DFT results

formula  space group  functional  result
ZnCu5P  No. 123  r²SCAN  unit cell volume (7 atoms) 87.99 Å³
Sc3Y2N5  No. 71  PBE  unit cell volume (Z = 2) 258.0 Å³